First-principles data

## bismuth sulphate (No. 148), electrons
r2SCAN+SOC results
S at carrier concentration 1e+18 cm⁻³ and T = 300 K: -657 uV/K
S at carrier concentration 1e+19 cm⁻³ and T = 300 K: -458 uV/K
S at carrier concentration 1e+20 cm⁻³ and T = 300 K: -261 uV/K
S at carrier concentration 1e+21 cm⁻³ and T = 300 K: -63 uV/K

## LaSiTe3 (No. 14), temperature: 100
Boltzmann equation in r2SCAN results
average lattice thermal conductivity at 100 K from the Boltzmann transport equation with r2SCAN: 2.35 W m⁻¹ K⁻¹
r2SCAN BTE phonon thermal conductivity κph in the direction of poorest heat conduction at 100 K: 1.98 W m⁻¹ K⁻¹
anisotropy factor κ_lat(max)/κ_lat(min) at T = 100 K from the BTE with the r2SCAN meta-GGA: 1.38
average frequency-normalised phonon linewidth at 100 K (Boltzmann transport, r2SCAN): 0.62 %
fraction of the phonon thermal conductivity carried by interband tunneling at 100 K (r2SCAN BTE): 3.48 %

## Ti3ON (Imm2), spin-orbit: if heavy
r2SCAN with the coupling to phonons results
r2SCAN electronic specific heat coefficient γ, including any spin-orbit correction: 12.37 mJ/(mol K²)

## Ca2MgMoO6 (No. 14)
Meep, on r2SCAN+U with the gap of HSE06 results
extinction ratio of the wire grid at 248 nm: 30.9 dB
pass-axis transmittance of the wire grid at 248 nm: 44 %

## Sr2CuRuO6 (No. 12)
HSE06 results
theoretical bandgap energy: 1.35 eV

## SnBi4S7 (No. 8), uniaxially strained by -4.5% along [100], zero transverse strain
PBEsol results
strain energy Es: 9.824 meV/atom
uniaxial stress (tension positive): -2.928 GPa

## CsGeH3 (No. 62)
r²SCAN results
average volume per atom: 21.7 Å^3/atom

## Ag2AuI3Br2 (P-1), on the lattice of K2AuI3Br2
GW (G0W0@r2SCAN) results
theoretical direct gap Eg,dir: 0.793 eV

## (10-11)-oriented Hf4C3 surface (No. 166), 5.6-Å-thick slab
r²SCAN results
average nearest-neighbor distance: 2.132 Å
distance between the top and bottom atomic planes of the slab: 4.963 Å
minimum distance between any two atoms: 2.034 Å

## LaPd3P2 (No. 12)
r²SCAN results
G: 46 GPa
E: 125 GPa

## Hf4SnAsN2 (No. 187)
r²SCAN results
electric field gradient Vzz at Sn: -22.7 ×10²¹ V/m²
ηQ(Sn): 0.00
electric field gradient Vzz at As: 1.55 ×10²¹ V/m²
ηQ(As): 0.00
unsigned quadrupole coupling constant (QCC) of As: 11.6 MHz
highest NQR transition frequency for As: 5.82 MHz

## Na3Sc3IrO8 (No. 166)
r²SCAN results
formation energy relative to the convex hull: 45 meV/atom
cohesive energy: 5.65 eV atom⁻¹
volumetric mass density: 4.74 g/cm³
formation energy with SOC: -2.649 eV atom⁻¹
E_coh with spin-orbit coupling: 5.61 eV atom⁻¹

## CoRu2Pt2Al4 (I4/mmm)
r²SCAN results
maximum local magnetic moment: 0.78 μ_B
spontaneous magnetization: 0.00 T
magnitude of the spin polarisation P at the Fermi energy: 0.00 %
energy gain of the FM state over the most stable alternative spin configuration: -13 meV per magnetic atom

## junction between AlxGa1−xP (x = 0.8125) and gallium phosphide on a (001) GaP substrate
HSE06+SOC results
CBO (second layer − the first layer): 0.488 eV
VBO (first layer − the second layer): -0.478 eV
theoretical energy gap of the first layer: 2.208 eV
theoretical energy gap of the second layer: 2.218 eV

## Ba3TeSe2 (P-3m1)
r2SCAN+rVV10 results
formation enthalpy: -2.29 eV atom⁻¹

## brownmillerite C2A, Ag_{Ca} defect, 1/8 substitution
AM05 results
remark: doubtful: it includes the strain energy of another functional's geometry
substitution energy E_sub: 7.12 eV

## Nb2BAs (No. 194)
r²SCAN results
optical reflectivity R at 450 nm: 46 %
optical reflectivity R at 550 nm: 44 %
optical reflectivity R at 633 nm: 48 %
optical reflectivity R at 650 nm: 49 %

## ZnBeTe2 (No. 31), H_{i} defect
DD-RSH-CAM results
(-/+) thermodynamic transition level above the valence band edge: 1.04 eV
(-/+) thermodynamic transition level below the conduction band edge: 1.83 eV

## Ga4PBiSb2 (Pmm2)
HSE06 results
incompressibility: 56 GPa

## Mg3Pt4B3 (No. 220)
r²SCAN results
plasma frequency: 3.33 eV
Fermi velocity vF (rms): 6.59 ×10⁵ m/s
product of resistivity and mean free path: 30.6 ×10⁻¹⁶ Ω m²

## La6CoIrSn2 (No. 12)
r²SCAN results
average volume per atom: 32.0 Å^3/atom

## VPd (No. 51)
PBEsol results
lowest ω_opt(Γ) (< 0 if imaginary): 83.52 1/cm

## spinel magnesium thioindate, holes
HSE06+SOC results
peak τ-scaled power factor σS²/τ at room temperature: 43 ×10¹⁰ W/(m K² s)
peak τ-scaled power factor σS²/τ at 600 K: 59 ×10¹⁰ W/(m K² s)
peak τ-scaled power factor σS²/τ at 900 K: 66 ×10¹⁰ W/(m K² s)

## PbPtPuO6 (No. 163)
r²SCAN results
electron band mass: 11.00 m_0

## Nb2W3Mo4 (No. 164)
PBEsol results
lowest ω_opt(Γ) (< 0 if imaginary): 117.9 1/cm

## C20H18Br4Cl2I2N2O2 (No. 2)
r2SCAN+rVV10 shifted to the HSE06 gap results
refractive index for 589 nm light polarised at an angle of 53° to the b-axis: 0.19
refractive index for 589 nm light polarised at an angle of 47° to the b-axis: 1.95
refractive index (589 nm, 31° from c): 2.10

## Ca3SbBO3 (P63/mmc), O vacancy
r2SCAN with HSE06 band edges results
photoluminescence linewidth at room temperature for recombination of a conduction-band electron with the defect in charge state +1: 0.67 eV

## C14H15NO2S2 (No. 4)
HSE06 results
theoretical minimum vertical gap between the valence and conduction bands: 4.59 eV
theoretical Eg^SOC: 4.57 eV

## ordered Sn0.5Ge0.5 (No. 8)
HSE06 results
average volume per atom: 28.7 Å^3/atom

## DyMoO4Cl (No. 12), O_{i} defect
r2SCAN with HSE06 band edges results
ZPL of the conduction-band-to-defect transition (initial charge state -1): 2.37 eV
lattice relaxation energy for electron capture by the -1 charge state: 1.73 eV
avg. phonon energy (e⁻ capture at q = -1): 56 meV
lower bound to the Huang-Rhys S factor for electron capture at a centre in charge state -1: 30.7
classical CC-diagram barrier to nonradiative electron trapping by a defect of charge -1: 0.06 eV

## CaPdRhGe2 (No. 119), V_{Pd}^{0} defect, supercell of 25 atoms
HSE06 results
electronic DOS in a window of about ±0.4 eV centered on the Fermi energy: 0.368 states/eV per atom

## Ca2Au6Sb (P-3m1)
r²SCAN results
elastic tensor component C11: 104 GPa
elastic tensor component C12: 69.6 GPa
elastic tensor component C13: 78.2 GPa
elastic tensor component C33: 119 GPa
elastic tensor component C44: 27.8 GPa
elastic tensor component C14: 16.6 GPa